When Cs4Ag3CuF12 [Im-3m] is calculated with r²SCAN+U, the ΔE_hull is 8 meV per atom, the density of states at the Fermi level is 0.13 per eV per atom, the unrenormalised electronic heat capacity coefficient is 6.0 mJ/(mol K²) and the mass density is 5.64 g/cm^3.
We ran PBEsol+DMFT on LaScPtNiZn4 [Amm2] and found that its electronic specific heat coefficient is 8.912 mJ/(mol K²).